Computed values

Task: estimate the HSE06 result for KNaIrBr6 (P312).
Answer: calculated band-gap energy 0.69 eV

Task: estimate the r²SCAN result for YAuZn4 (P-6m2).
Answer: hyperbolic bandwidth 0.00 eV and mean imaginary dielectric constant ε₂ due to interband transitions at wavelengths of 800 to 2500 nm 40

Task: estimate the optB88-vdW result for Zr3NiO (Cmcm) (+0.75% biaxial strain in the (010) plane).
Answer: electronic density of states near the Fermi level (within about 0.2 eV) 0.701 states/eV per atom

Task: estimate the LDA result for Sr2Y2CuAgSe6 (Amm2) (remark: doubtful: it includes the strain energy of another functional's geometry).
Answer: ΔE_f -1.56 eV per atom